Calculated properties

crystal & method & remark & pressure P [GPa] \\
\hline
a-SiC1.632 (mass density 2.567 g cm⁻³) & r2SCAN+rVV10 & a learned potential made the glass & -5.1 \\
amorphous B55N23H22 at 2.413 g/cm³ & r2SCAN+rVV10 & a learned potential made the glass & 9.2 \\
amorphous Si73H27 at 2.068 g/cm³ & r2SCAN+rVV10 & a learned potential made the glass & 2.2 \\
a-B0.708N0.292:H (28 at.% H, mass density 2.017 g cm⁻³) & r2SCAN+rVV10 & a learned potential made the glass & 4.9 \\
a-SiC0.613 (mass density 2.430 g cm⁻³) & r2SCAN+rVV10 & a learned potential made the glass & -6.7 \\
a-C:H (21 at.% H, mass density 2.713 g cm⁻³) & r2SCAN+rVV10 & a learned potential made the glass; the glass is under strong stress & 19.4 \\
a-Si0.568N0.432:H (26 at.% H, mass density 2.024 g cm⁻³) & r2SCAN+rVV10 & a learned potential made the glass & -1.6 \\
amorphous Si54N25H21 at 2.555 g/cm³ & r2SCAN+rVV10 & a learned potential made the glass & 4.8 \\